First-principles data

According to r2SCAN+rVV10, HfGa₂Br₄Cl₂ (space group #12) has a formation energy of -1.26 eV per atom. According to r2SCAN+rVV10, Hg₂TlLiS₄ (space group #121) has an electron density of states mass of 0.13 m_e, an effective density of conduction states at 300 K of 1.2e+18 per cm³, a distance to the next conduction band of 2.17 eV, a hole mass of 0.79 m_e, a hole density of states mass of 1.5 m_e and an effective density of valence states at 300 K of 4.5e+19 per cm³. According to r2SCAN, ZnCuCa (space group #44) has an absorption of a small sphere in water (400 to 700 nm) of 25 μm²/μm³ and an absorption of a small sphere in water (700 to 1350 nm) of 4.7 μm²/μm³. At the r2SCAN level, Sn₇Pd₅ (space group #107) (-1.5% [100] uniaxial strain) shows a volume of 21.0 Å³ per atom. At the r2SCAN level, K₃SmB₂O₆ (space group #62) shows an electron density of states mass of 0.56 m_e, an effective density of conduction states at 300 K of 1.1e+19 per cm³, a distance to the next conduction band of 0.90 eV, a hole mass of 4.5 m_e, a hole density of states mass of 7.4 m_e and an effective density of valence states at 300 K of 5.1e+20 per cm³. According to PBEsol, the CdZr(110) surface (space group #129) (t_film = 8.7 Å) has a density of states within about 0.2 eV of the Fermi level of 0.855 states/eV per atom. At the r2SCAN level, Al₂PbO₄ (space group #40) (300 K) shows a median free path (heat carriers) of 2.7 nm, a median speed (heat carriers) of 2.2 km/s and a median lifetime (heat carriers) of 1.2 ps. According to r2SCAN, Rb₃BaBiP₄O₁₄ (space group #4) has a field gradient Vzz (Ba) of -8.82 ×10²¹ V/m², a field gradient's asymmetry (Ba) of 0.97, a quadrupole coupling size (Ba) of 50.3 MHz, a highest NQR line (Ba) of 28.9 MHz, a field gradient Vzz (Bi) of -15.0 ×10²¹ V/m² and a field gradient's asymmetry (Bi) of 0.63. According to r2SCAN+U, BiMgCo3O8 (space group R-3m) has a mean phonon frequency of 425 cm-1, a Debye temperature of the mean phonon frequency of 816 K, a widest phonon gap of 0 cm-1, a zero point energy of 79.1 meV/atom and an isochoric specific heat at 298 K of 0.421 J/(g K). At the r2SCAN level, In₃Pd₂Ca₂ (space group #12) shows a field gradient Vzz (Ca) of -2.27 ×10²¹ V/m², a field gradient's asymmetry (Ca) of 0.36, a quadrupole coupling size (Ca) of 2.24 MHz, a highest NQR line (Ca) of 0.473 MHz, a field gradient Vzz (Pd) of 7.98 ×10²¹ V/m² and a field gradient's asymmetry (Pd) of 0.29. At the r2SCAN+D4 level, Nb₂CI₂ (space group #164) shows a formation energy of -0.56 eV per atom. At the r2SCAN+rVV10 level, the wurtz-stannite Cu₂HgSiS₄(010)/trigonal ThCu₂P₂(101̄1) interface shows a work of separation of 0.74 J/m², a shortest distance across of 2.21 Å and an interface dipole of 0.71 eV. At the r2SCAN+rVV10 with HSE06 band edges level, a Pb-on-Ti antisite defect in Ti₃Pb₂O₈ (space group #12) (Wyck. 4h, x/a = 0, y/b = 0.26, z/c = 0.5) (remark: further charges may be stable) shows a zero phonon line (hole capture at charge -1) of 1.52 eV, a relaxation energy (hole capture at charge -1) of 1.06 eV, a mean phonon energy (hole capture at charge -1) of 48 meV, a lower bound on the Huang Rhys factor (hole capture at charge -1) of 22.1 and a classical barrier to nonradiative capture (hole capture at charge -1) of 0.05 eV. At the r2SCAN+rVV10 level, a neutral Ge monovacancy in In₄GeSb₂Te (space group #121) (Ge-rich limit) shows a unrelaxed formation energy of 2.34 eV and a change of net moment of 0.0 μB. According to r2SCAN, Rh₃Ni (space group #63) has a shear modulus of 98 GPa and a Young's modulus of 260 GPa. According to r2SCAN+rVV10, Tl2SrSe2 (space group R-3m) has a field gradient Vzz (Se) of -2.22 ×10²¹ V/m² and a field gradient's asymmetry (Se) of 0.00. At the r2SCAN+rVV10 level, Cu3Au(111) on SnO2(110) (rutile structure) (remark: this method failed a lab check: a work of adhesion's change between two substrates) shows a work of separation of 1.47 J/m², a work of adhesion (at most twice the metal's surface energy) of 1.47 J/m² and a contact angle of 96 degrees. At the WC level, Co2B (space group I4/mcm) (remark: doubtful: it includes the strain energy of another functional's geometry) shows a formation energy of -0.29 eV per atom. At the r2SCAN level, Al₂GaNi₉ (space group #123) shows an absorption of a small sphere in water (400 to 700 nm) of 17 μm²/μm³ and an absorption of a small sphere in water (700 to 1350 nm) of 3.1 μm²/μm³. According to r2SCAN, YHf3Al8 (space group R3m) has a mean Bader basin volume (Y) of 15.6 Å³, a mean Bader basin volume (Hf) of 18.3 Å³ and a mean Bader basin volume (Al) of 17.9 Å³. According to r2SCAN and r2SCAN+rVV10, Cd₂Ba₂As₃ (space group #12) has a highest polar longitudinal frequency of 192 cm-1. At the r2SCAN level, SrN₂ (space group #139) shows a density of 4.15 g/cm³, an energy above competing phases of -185 meV/atom, a cohesive energy of 4.45 eV/atom and a states at Fermi level of 0.04 per eV per atom. According to r2SCAN+D4, Li2BiAsS4 (space group P21) has a bulk modulus of 25 GPa. At the r2SCAN+U+rVV10 level, VNa₅Cl₈ (space group #65) shows an energy above hull of 7 meV/atom and a density of 2.24 g/cm³. At the PBEsol level, Fe3Rh2PdNi6 (space group Pmm2) shows a volume of 11.6 Å³ per atom. According to r2SCAN+rVV10, Ga₂KCsI₈ (space group #148) has a quadrupole coupling size (K) of 0.244 MHz, a highest NQR line (K) of 0.122 MHz, a field gradient Vzz (Ga) of -1.01 ×10²¹ V/m², a field gradient's asymmetry (Ga) of 0.00, a quadrupole coupling size (Ga) of 4.16 MHz and a highest NQR line (Ga) of 2.08 MHz. According to r2SCAN, Cu₄CaS₃ (space group #63) has a computed band gap of 0.29 eV. At the HSE06 level, Re₂ZrK₂N₆ (space group #12) shows a computed band gap of 1.42 eV. At the r2SCAN + spin-orbit coupling level, electron transport in layered antiperovskite Na₄OI₂ shows a Seebeck coefficient at 900 K (doping 1e+18 per cm³) of -482 μV/K, a Seebeck coefficient at 900 K (doping 1e+19 per cm³) of -287 μV/K and a Seebeck coefficient at 900 K (doping 1e+20 per cm³) of -117 μV/K. At the MACE-MPA-0 (machine-learned potential) level, Co2PtNi2Al3 (space group Pmm2) shows a volume of 12.3 Å³ per atom. At the r2SCAN level, NbTiSb (space group #62) shows a resistivity times mean free path along worst axis of 28.1 ×10⁻¹⁶ Ω m². According to r2SCAN, Ba₈O₇ (space group #225) has a root-mean-square Fermi velocity of 4.96 10⁵ m/s, a plasma frequency along a of 2.46 eV, a plasma frequency along b of 2.46 eV and a plasma frequency along c of 2.46 eV.